r2SCAN with spin–orbit coupling predicts that conduction-band electrons in triclinic V₂ZnO₂F₈ [P1̄] (remark: The electrons are so heavy that they may hop rather than move in bands, which the calculation assumes) has a maximum S²σ/τ at 300 K of 7.8 ×10¹⁰ W/(m K² s), a maximum S²σ/τ at 600 K of 6.6 ×10¹⁰ W/(m K² s) and a maximum S²σ/τ at 900 K of 5.0 ×10¹⁰ W/(m K² s).
r2SCAN with spin–orbit coupling predicts that free holes in orthorhombic PdGeS [Pca2₁] (remark: The undoped crystal's own electrons and holes change the coefficient by 10 μV/K or more up to 10¹⁸ per cm³ at 300 K, up to 10¹⁹ at 600 K and up to 10²⁰ at 900 K, and the second set's often at heavier doping and lower temperature too. Those values, of which some even have their sign reversed, hang on the gap, and on giving electrons and holes the same relaxation time. r2SCAN usually makes a gap too narrow. HSE06 gives these bands a gap of 0.46 eV) has a maximum S²σ/τ at 300 K of 18 ×10¹⁰ W/(m K² s), a maximum S²σ/τ at 600 K of 46 ×10¹⁰ W/(m K² s) and a maximum S²σ/τ at 900 K of 71 ×10¹⁰ W/(m K² s).
r2SCAN with spin–orbit coupling gives conduction-band electrons in rhombohedral Ga₂CaAs₂O₇ [R32] a maximum S²σ/τ at 300 K of 14 ×10¹⁰ W/(m K² s), a maximum S²σ/τ at 600 K of 25 ×10¹⁰ W/(m K² s) and a maximum S²σ/τ at 900 K of 29 ×10¹⁰ W/(m K² s).
HSE06 with spin–orbit coupling predicts that conduction-band electrons in monoclinic YLa₅N₆ [C2/m] has a maximum S²σ/τ at 300 K of 9.3 ×10¹⁰ W/(m K² s), a maximum S²σ/τ at 600 K of 25 ×10¹⁰ W/(m K² s) and a maximum S²σ/τ at 900 K of 43 ×10¹⁰ W/(m K² s).
HSE06 with spin–orbit coupling predicts that conduction-band electrons in chalcopyrite NaPN₂ has a maximum S²σ/τ at 300 K of 4.0 ×10¹⁰ W/(m K² s), a maximum S²σ/τ at 600 K of 11 ×10¹⁰ W/(m K² s) and a maximum S²σ/τ at 900 K of 21 ×10¹⁰ W/(m K² s).
HSE06 with spin–orbit coupling gives conduction-band electrons in monoclinic CH₄LiO₃P [P2₁/c] a maximum S²σ/τ at 300 K of 3.2 ×10¹⁰ W/(m K² s), a maximum S²σ/τ at 600 K of 8.8 ×10¹⁰ W/(m K² s) and a maximum S²σ/τ at 900 K of 15 ×10¹⁰ W/(m K² s).
HSE06 with spin–orbit coupling predicts that free holes in triclinic C₉H₇NaO₇ [P1̄] has a maximum S²σ/τ at 300 K of 7.9 ×10¹⁰ W/(m K² s), a maximum S²σ/τ at 600 K of 9.2 ×10¹⁰ W/(m K² s) and a maximum S²σ/τ at 900 K of 8.7 ×10¹⁰ W/(m K² s).
HSE06 with spin–orbit coupling predicts that free holes in rhombohedral Ba₂NCl [R3̄m] has a maximum S²σ/τ at 300 K of 19 ×10¹⁰ W/(m K² s), a maximum S²σ/τ at 600 K of 30 ×10¹⁰ W/(m K² s) and a maximum S²σ/τ at 900 K of 35 ×10¹⁰ W/(m K² s).
HSE06 with spin–orbit coupling predicts that free holes in triclinic Sn₂ZnBaF₈ [P1̄] has a maximum S²σ/τ at 300 K of 12 ×10¹⁰ W/(m K² s), a maximum S²σ/τ at 600 K of 22 ×10¹⁰ W/(m K² s) and a maximum S²σ/τ at 900 K of 29 ×10¹⁰ W/(m K² s).
r2SCAN with spin–orbit coupling gives electrons in GaAl3P4 [P-43m] a maximum S²σ/τ at 300 K of 9.9 ×10¹⁰ W/(m K² s), a maximum S²σ/τ at 600 K of 31 ×10¹⁰ W/(m K² s) and a maximum S²σ/τ at 900 K of 62 ×10¹⁰ W/(m K² s).
r2SCAN with spin–orbit coupling gives free holes in half-Heusler NiScSb (remark: The undoped crystal's own electrons and holes change the coefficient by 10 μV/K or more up to 10¹⁹ per cm³ at 600 K and up to 10²⁰ at 900 K, and the second set's often at heavier doping and lower temperature too. Those values hang on the gap, and on giving electrons and holes the same relaxation time. HSE06 gives these bands a gap of 0.35 eV) a peak relaxation-time-normalized power factor at 300 K with S at least 100 μV K⁻¹ in absolute value of 11 ×10¹⁰ W/(m K² s).
r2SCAN with spin–orbit coupling gives conduction-band electrons in lanarkite (monobasic lead sulfate) a maximum S²σ/τ at 300 K of 4.0 ×10¹⁰ W/(m K² s), a maximum S²σ/τ at 600 K of 10 ×10¹⁰ W/(m K² s) and a maximum S²σ/τ at 900 K of 16 ×10¹⁰ W/(m K² s).
HSE06 with spin–orbit coupling predicts that electrons in In4AsP3 [Amm2] has a maximum S²σ/τ at 300 K of 1.0 ×10¹⁰ W/(m K² s), a maximum S²σ/τ at 600 K of 2.8 ×10¹⁰ W/(m K² s) and a maximum S²σ/τ at 900 K of 5.1 ×10¹⁰ W/(m K² s).
r2SCAN with spin–orbit coupling predicts that free holes in orthorhombic TaO(PO₄) (tantalum oxyphosphate) [Pnma] has a maximum S²σ/τ at 300 K of 16 ×10¹⁰ W/(m K² s), a maximum S²σ/τ at 600 K of 22 ×10¹⁰ W/(m K² s) and a maximum S²σ/τ at 900 K of 25 ×10¹⁰ W/(m K² s).
HSE06 with spin–orbit coupling gives electrons in Zn2Sn2As3N [C2] a peak relaxation-time-normalized power factor at 600 K with S at least 100 μV K⁻¹ in absolute value of 2.4 ×10¹⁰ W/(m K² s) and a peak relaxation-time-normalized power factor at 900 K with S at least 100 μV K⁻¹ in absolute value of 5.5 ×10¹⁰ W/(m K² s).
r2SCAN with spin–orbit coupling gives free holes in trigonal InGeTe₃ [P3̄1m] (remark: The undoped crystal's own electrons and holes change the coefficient by 10 μV/K or more up to 10¹⁸ per cm³ at 600 K and up to 10¹⁹ at 900 K, and the second set's often at heavier doping and lower temperature too. Those values, of which some even have their sign reversed, hang on the gap, and on giving electrons and holes the same relaxation time. r2SCAN usually makes a gap too narrow. HSE06 gives these bands a gap of 0.78 eV) a peak relaxation-time-normalized power factor at 300 K with S at least 100 μV K⁻¹ in absolute value of 11 ×10¹⁰ W/(m K² s).